Simulation summary

DFT (r2SCAN) predicts that YAg3Al intermetallic (#11) has an energy above hull of 78 meV/atom, a cohesive energy of 3.51 eV/atom, a states at Fermi level of 0.39 per eV per atom, an unenhanced Sommerfeld coefficient of 4.60 mJ/(mol K²) and a density of 7.46 g/cm³.